{"formula": "zinc tantalate", "sg": "Imm2, orthorhombic", "xc": "DFT-HSE06", "cell volume V [Å³]": 216.9, "number of formula units Z": 2}